Formula, Space group, Method, Cell volume per atom [Å³/atom]
InGaPSb, P3m1, MACE-MPA-0 (machine-learned potential), 28.7
Pd3Sb, P63/m, r2SCAN, 16.4